When CaAgSeBr in #166 is calculated with LDA, the unit-cell volume (hexagonal axes) is 589.2 Å³ and the number of formula units Z is 6.
We ran SevenNet-0 (machine-learned potential) on LuRbTe₂ in #140 and found that its conventional cell volume (Z = 4) is 656.2 Å³.